First-principles data

RuAsS (space group No. 43)
functional: DFT-r2SCAN
volume: 16.3 A^3/atom